DFT results

Ga7AlSb8 [F-43m]; an estimate of the branch point (r2SCAN+rVV10); branch-point energy relative to the valence band maximum -0.04 eV